tetragonal ordered In₀.₅Al₀.₅Sb (#122) (temperature: 300) was studied in derived from AMSET without the carriers' screening of phonons (r2SCAN's bands fitted to HSE06's, with spin-orbit coupling), and from the phonons' Boltzmann equation (r2SCAN+rVV10), where its peak figure of merit with holes at 600 K for the lattice scaled from 300 K equals 0.23.

orthorhombic ThSnNSeI (#59) (temperature: 300) was studied in derived from AMSET without the carriers' screening of phonons (r2SCAN's bands fitted to HSE06's, with spin-orbit coupling), and from the phonons' Boltzmann equation (r2SCAN+rVV10), where its peak figure of merit with holes at 600 K for the lattice scaled from 300 K equals 0.32.